Simulation summary

Q: What does r2SCAN+rVV10 give for orthorhombic YZr2Te3 [Pmm2]?
A: The unit cell volume is 307.7 Å³ and the number of atoms in the cell is 12.